DFT results

| formula | space group | theory | result |
|---|---|---|---|
| Co2Ge3Ni2SiV4 | Fmm2, orthorhombic | SevenNet-l3i5 (machine-learned potential) | cell volume V 675.0 Å³; number of atoms in the cell 48 |
| Hg7Mg2 | P-3m1, trigonal | r2SCAN | cell volume V (Z = 1) 210.8 Å³; volume per atom 23.42 Å³ |